Computed values

| formula | symmetry | case | functional | remark | surface energy per unit area [J m⁻²] |
|---|---|---|---|---|---|
| Sr2LaAl2O7 | I4/mmm | (101) surface | r2SCAN | - | 0.93 |
| monoclinic Ir6BeGa4Al | C2/m | (001)-oriented surface | r2SCAN | - | 1.45 |
| rhombohedral Mg2BiN | R-3m | (0001)-oriented surface | r²SCAN+rVV10 | - | 0.94 |
| SmZn2 | Imma | (011) surface | r2SCAN | - | 0.96 |
| monoclinic Pt2Bi3Sb | P21 | (20-1)-oriented surface | r2SCAN | - | 0.76 |
| orthorhombic Sr2IrO5 | Pnma | (001)-oriented surface, SrO-terminated, with 2 O beneath | r2SCAN | - | 0.67 |
| rhombohedral CsRbHCl | R3m | (11-20)-oriented surface, 6.8 Å film | HSE06 | - | 0.21 |
| orthorhombic VSbO4 | Pnna | (100)-oriented surface | r2SCAN | - | 0.47 |
| tetragonal Sn4SbTe3 | I4/mmm | (001)-oriented surface | r²SCAN+rVV10 | - | 0.38 |
| tetragonal Cu2AlBSe4 | I-4 | (100)-oriented surface, 8.1 Å film | HISS+SOC | doubtful: it includes the strain energy of another functional's geometry | 0.87 |
| tetragonal ordered Cd0.25Zn0.75Se | P-4m2 | (114)-oriented surface, CdZn3Se4-terminated, with CdZn3Se4 beneath | r²SCAN+rVV10 | - | 0.52 |
| TaS4 | C2/c | (10-1) surface, ending in S over 2 S and S | r²SCAN+rVV10 | - | 0.18 |